| compound | symmetry | system | functional | remark | result |
|---|---|---|---|---|---|
| β-Y2Si2O7 | C2/m | - | r²SCAN | - | slope of the CB edge energy vs. temperature at T = 300 K in a fixed cell -0.32 meV/K; ZPR_c at fixed lattice constants -212 meV; phonon-induced CBM shift at T = 300 K in a fixed cell -262 meV |
| Co4Al11 | P-1 | - | r²SCAN | - | real part of the dielectric function at 633 nm 8.4; dielectric loss factor ε″ at 633 nm wavelength 22 |
| Zr7As4 | C2/m | - | PBEsol | - | phonon energy ħω below which 50% of the resistivity ρ(77 K) arises 14 meV |
| NiPt4CuGa2 | P4/mmm | - | r²SCAN | - | n(Ni 3d) per atom summed over filled states 8.8; centre of gravity of the occupied Ni 3d states with respect to the Fermi energy -1.82 eV; n(Pt 5d) per atom summed over filled states 9.1; centre of gravity of the occupied Pt 5d states with respect to the Fermi energy -3.65 eV; n(Cu 3d) per atom summed over filled states 9.7; centre of gravity of the occupied Cu 3d states with respect to the Fermi energy -2.64 eV |
| P63/mmc Os(0001) on Fm-3m Au(111), fit 4 | - | - | r2SCAN+rVV10 | - | interface separation energy 3.43 J/m2; minimum interfacial distance 2.65 Å; ΔΦ (film relative to the substrate) 0.115 eV |
| pyrite-type CdS2 | - | - | full matrix elements in PBEsol, on HSE06's bands | - | mobility of holes computed using the full matrix elements 38 cm²/(V s) |
| MoTe4Br | P-1 | - | r2SCAN+rVV10 | - | effective mass of electrons 0.49 m0 |
| MgHfAg2 | Fm-3m | - | LDA | - | calculated energy gap 0.0 eV |
| Co2Te2BrCl | Pmm2 | - | r2SCAN+rVV10 | - | modulus of the chlorine nuclear quadrupole coupling e²Qq/h 19.5 MHz; maximum chlorine nuclear quadrupole resonance (NQR) frequency 10.2 MHz |
| ZrTiRu2Rh2Al2 | P4mm | - | Boltzmann equation in r2SCAN | - | off-diagonal fraction κ_OD/κ_L at 300 K (BTE, r2SCAN) 1.00 %; r2SCAN BTE mode-averaged phonon linewidth normalized by frequency at 300 K 0.40 % |
| Ti2AlC | R-3m | - | r²SCAN | - | (1/ρ)(dρ/dT) at 300 K 0.44 % per K; ρ(77 K) 1.0 uOhm cm; 300 K resistivity of a 8 nm line along the most conductive of the three axes 19 uOhm cm; current-weighted average electron MFP ⟨ℓ⟩ at 300 K 13 nm; τ_Drude (300 K) 24 fs; electronic thermal conductivity LσT at 300 K (Wiedemann–Franz) 51 W m⁻¹ K⁻¹ |
| Cd31SnSe24S8 | Cm | - | HSEsol | - | E_f -0.7 eV per atom |
| TiCoCu | I4mm | at a pressure of 7.5 GPa | TPSS | - | calculated energy gap 0.0 eV |
| L12 CuAu3(100)/cubic ZnGa2O4(100) interface | - | - | r2SCAN+rVV10 with HSE06 band edges | this method failed a lab check: a barrier's change between two metals on one substrate | n-type barrier height 1.46 eV; p-type barrier height 2.96 eV |
| CoAl6Ge2 | P-62m | (10-10) face, 17.2 Å thin film | PET-OMat-S (machine-learned potential) | - | surface energy 0.7 J/m2 |
| ZrFeRh4Zn2 | P4/mmm | - | r²SCAN | - | mean Zr Bader volume 11.9 Å3; mean Fe Bader volume 10.5 Å3; mean Rh Bader volume 17.3 Å3; mean Zn Bader volume 11.3 Å3 |